C$_{32}$H$_{30}$Mn$_{2}$N$_{2}$O$_{10}$ [P$\bar{1}$] by r²SCAN+rVV10 → computed E$_{g}$ (monolayer) 0.87 eV, computed monolayer minimum same-spin direct bandgap 0.87 eV
SrPtAs (11$\bar{2}$0) surface [P$\bar{6}$m2], 4.3 Å thick layer by r2SCAN → mean nearest-neighbour (NN) spacing 2.609 angstrom, geometric slab thickness excluding atomic radii 3.011 angstrom, min. internuclear distance 2.385 angstrom
SrMgCuF$_{8}$ [Cm] by r2SCAN → maximum atom-resolved spin moment 0.718 μB, median optical transition energy 1.175 eV
LaPd$_{3}$PtB [P6/mmm] by r2SCAN → small-sphere absorption in water over the 400–700 nm range 14 μm²/μm³, small-sphere absorption in water over the 700–1350 nm range 4.6 μm²/μm³
Sr$_{2}$BiScO$_{6}$ [P2$_{1}$/c], Li substitutional on Sr by r²SCAN with HSE06 band edges (remark: further charges may be stable) → (2+/1+) double donor level above the valence band 0.79 eV, (2+/1+) double donor level below the conduction band 2.91 eV, (1+/1−) transition level above the valence band 0.86 eV, (1+/1−) transition level below the conduction band 2.85 eV
Y8RuZn2 [C2/m] by r2SCAN → resistivity × MFP, worst axis 45.3 ×10⁻¹⁶ Ω m², spin polarization P of the electric current 18 %
VCoGe [F$\bar{4}$3m] by PBEsol → mean atomic volume 13.5 Å³/atom
Ni2Ge [P63/mmc], +1% biaxial strain in the (11-20) plane by r²SCAN+rVV10 → mean atomic volume 11.5 Å³/atom